Formula; Symmetry; Method; Remark; Magnetic moment per formula unit [μB]
thorium(IV) selenide; Pnma, orthorhombic; HSEsol; -; 0.00
La2ThIn intermetallic; P4/mmm, tetragonal; r2SCAN+rVV10; -; 0.00
cerium protactinium sulfide (CePaS4); I4_1/amd, tetragonal; r2SCAN; -; 0.00
spinel CdFe2O4; Fd-3m; r2SCAN+D4; in its own antiferromagnetic order; 0.00
ThOsC6; P6/mmm; r2SCAN+rVV10; -; 0.00
BaSrZr2O6; Imm2; r2SCAN; -; 0.00
inverse perovskite Lu3InN; -; PBE; -; 0.00
Ta3Ru4Cu; Pmmm; r2SCAN; -; 0.00